Computed values

* orthorhombic calcium tetraborate (CaB<sub>4</sub>O<sub>7</sub>) (Pmn2<sub>1</sub>), point defect N<sub>O</sub>, on the 4b lattice site at 0.23, 0.86, 0.66: r²SCAN with HSE06 band edges (remark: further charges may be stable) unpaired electrons (charge 0) 1, unpaired electrons (charge -1) 0.00
* monoclinic CuMg<sub>2</sub>Ta<sub>2</sub>O<sub>8</sub> (C2/c): r2SCAN (remark: elastically unstable) elastic constant (C46) 64.0 GPa
* Ti3GeO8 (P2/m): HSEsol volume 9.8 Å³/atom
* triclinic ordered CaMg<sub>2</sub>S<sub>0.5</sub>Se<sub>2.5</sub> (P-1): r2SCAN density 3.811 g/cm³, mean distance to the nearest neighbour 2.705 Å, lattice constant a 6.834 Å, lattice constant b 6.842 Å, lattice constant c 6.868 Å, mean distance from Mg to its 6 nearest neighbours 2.767 Å
* tetragonal YbFe<sub>4</sub>Ge<sub>2</sub> (P4<sub>2</sub>/mnm): r2SCAN field gradient Vzz (Fe) -0.52 ×10²¹ V/m², field gradient's asymmetry (Fe) 0.84, field gradient Vzz (Ge) 3.90 ×10²¹ V/m², field gradient's asymmetry (Ge) 0.82, quadrupole coupling size (Ge) 18.5 MHz, highest NQR line (Ge) 2.90 MHz
* orthorhombic antimony selenoiodide (SbSeI) (Pnma), calculated at 600 K: r²SCAN+rVV10 cubic forces at classical thermal displacements percent of harmonic 25, four phonon percent of heat carrying phonons scattering 20, tunnelling percent of conductivity 19
* cubic Y<sub>8</sub>S<sub>7</sub> (Fm-3m): r2SCAN permittivity at 633 nm (ε1) -7.9, permittivity at 633 nm (ε2) 6.4
* C15 TiFe<sub>2</sub>: r2SCAN formation energy -0.22 eV/atom [lab value: TiFe2 (P63/mmc): formation enthalpy -87.4 kJ/mol]
* tetragonal titanium diphosphide (TiP<sub>2</sub>) (P4/nmm): r²SCAN+rVV10 magnetic moment 0.00 μB/atom
* monoclinic KPuBr<sub>5</sub> (C2/c): r²SCAN+rVV10 shifted to the HSE06 gap calculated onset above band gap 0.12 eV, onset of direct absorption at 10 per μm 2.84 eV, direct absorption at 589 nm 3.4 per μm, efficiency of an ideal solar cell 0.5 μm thick by direct absorption 19.9 %
* orthorhombic Ca<sub>2</sub>PdO<sub>4</sub> (Pbam), point defect Y<sub>Ca</sub>: r²SCAN with HSE06 band edges (remark: further charges may be stable) zero phonon line (hole capture at charge 0) 1.71 eV, relaxation energy (hole capture at charge 0) 0.70 eV, mean phonon energy (hole capture at charge 0) 47 meV, lower bound on the Huang Rhys factor (hole capture at charge 0) 15.0, classical barrier to nonradiative capture (hole capture at charge 0) 0.37 eV, emission peak if radiative (hole capture at charge 0) 1.01 eV
* rhombohedral chromium sesquisulfide: r2SCAN elastic constant (C15) -5.7 GPa
* hexagonal Ca<sub>2</sub>TaIr<sub>3</sub> (P6<sub>3</sub>/mmc): r2SCAN electrons per atom (filled shells, Ta 5d) 4.0, band centre from the Fermi level (filled shells, Ta 5d) -2.88 eV, electrons per atom (filled shells, Ir 5d) 8.2, band centre from the Fermi level (filled shells, Ir 5d) -2.74 eV
* cubic ScAlF<sub>6</sub> (Fm-3m): r2SCAN static dielectric constant 5.7
* KGaP4O12 (#12), calculated at 300 K: r2SCAN cubic forces at classical thermal displacements percent of harmonic 13
* orthorhombic MnTe<sub>5</sub> (Cmmm): HSE06 (remark: not the ground state) calculated band gap 0.00 eV